{"formula": "SrZn₂P₂", "sg": "P3̄m1, No. 164", "xc": "G0W0@r2SCAN", "G₀W₀ valence-band complexity factor": 1.2, "minimum directional hole effective mass (G₀W₀) [m0]": 0.37, "maximum directional hole effective mass (G₀W₀) [m0]": 0.72, "assured p-type complexity factor calculated with G0W0": 1.2, "assured valence-band density of states effective mass in the G0W0 approximation [m0]": 0.51}